Calculated properties

With r2SCAN, we obtain for intermetallic Nb2Ru3Ga (#65) an interband ε_2 averaged over 800–2500 nm of 28.

Calculations on calcium aluminum phosphide (Ca3Al3P) (#11) with r2SCAN yield an interband ε_2 averaged over 800–2500 nm of 13.

With r2SCAN, we obtain for intermetallic Zr3Zn2Ga4 (#12) an interband ε_2 averaged over 800–2500 nm of 27.

Calculations on intermetallic HfPdGa2 (#63) with r2SCAN yield an interband ε_2 averaged over 800–2500 nm of 23.

Calculations on lanthanum yttrium iridium silicide (LaYIr4Si4) (#123) with r2SCAN yield an interband ε_2 averaged over 800–2500 nm of 25.

Calculations on intermetallic MgPt9Zn2 (#123) with r2SCAN yield an interband ε_2 averaged over 800–2500 nm of 37.

With r2SCAN, we obtain for D019 Fe3Ge an interband ε_2 averaged over 800–2500 nm of 33.

Calculations on Hf4Zn2In5 (P2/m) with r2SCAN yield an interband ε_2 averaged over 800–2500 nm of 34.

With r2SCAN, we obtain for strontium rhodium boride (Sr5Rh14B10) (#69) an interband ε_2 averaged over 800–2500 nm of 32.

Calculations on ZrCo2GaAl4 (I4/mmm) with r2SCAN yield an interband ε_2 averaged over 800–2500 nm of 28.

Calculations on intermetallic Zr4AgIn5 (#123) with r2SCAN yield an interband ε_2 averaged over 800–2500 nm of 22.

With r2SCAN, we obtain for lanthanum rhodium copper germanide (La2Rh2CuGe3) (#38) an interband ε_2 averaged over 800–2500 nm of 23.

With r2SCAN, we obtain for intermetallic MgRuIn4 (#140) an interband ε_2 averaged over 800–2500 nm of 36.

Calculations on intermetallic FeOs2Be3 (#194) with r2SCAN yield an interband ε_2 averaged over 800–2500 nm of 69.

Calculations on intermetallic Pd8In2Ga (#71) with r2SCAN yield an interband ε_2 averaged over 800–2500 nm of 39.

Calculations on Ni4GaP (Pmc21) with r2SCAN yield an interband ε_2 averaged over 800–2500 nm of 37.